First-principles data

compound, symmetry, case, theory, electronic specific-heat coefficient γ [mJ/(mol K²)]
Hf2N6Nb3Ta, R32, -, PBEsol+DMFT, 8.45
MnSn2Y6(10-10) slab, P-62m, film 14.0 angstroms in thickness, PBEsol+DMFT, 44.271
Nb2O6Sc, P2_1/c, -, PBEsol+DMFT, 13.275
Al5Ru, I4/mcm, -, PBEsol+DMFT, 6.780